DFT results

* cubic diamond (C), substitutional copper: r2SCAN with HSE06 band edges lattice reorganization energy λ (e⁻ capture, initial q = 0) 0.17 eV, mean phonon energy of the q → q − 1 electron-capture transition with q = 0 106 meV, lower bound to the Huang-Rhys S factor for electron capture at a centre in charge state 0 1.6
* diamond cubic Si (Fd-3m, no. 227), phosphorus in an interstitial position: r2SCAN with HSE06 band edges reorganisation energy λ for hole capture by a centre of charge 0 0.59 eV, mean phonon energy E_ph for capture of a hole by the 0 charge state 16 meV, lower bound on the HR factor for hole capture at charge 0 36.3, classical barrier ΔE_b for non-radiative hole capture in the 0 charge state 0.00 eV
* SrZnAsF (P4/nmm), Co on Zn's site: r2SCAN with HSE06 band edges reorganisation energy λ for hole capture by a centre of charge -1 0.29 eV, mean phonon energy E_ph for capture of a hole by the -1 charge state 20 meV, lower bound on the HR factor for hole capture at charge -1 14.5
* In2Se3 (Cc, no. 9), vacancy on the indium sublattice, 4a site at (0, 0.08, 0): r2SCAN+rVV10 with HSE06 band edges (remark: further charges may be stable) lattice reorganization energy λ (e⁻ capture, initial q = +1) 0.91 eV, mean phonon energy of the q → q − 1 electron-capture transition with q = +1 13 meV, lower bound to the Huang-Rhys S factor for electron capture at a centre in charge state +1 70.8, classical nonradiative multiphonon (NMP) barrier for electron capture in charge state +1 0.00 eV
* 4H-SiC, tungsten in an interstitial position: HSE06 reorganisation energy λ for hole capture by a centre of charge 0 0.41 eV, mean phonon energy E_ph for capture of a hole by the 0 charge state 77 meV, lower bound on the HR factor for hole capture at charge 0 5.3, classical barrier ΔE_b for non-radiative hole capture in the 0 charge state 1.39 eV, full width at half maximum of the emission band at 300 K for hole capture at charge 0 0.44 eV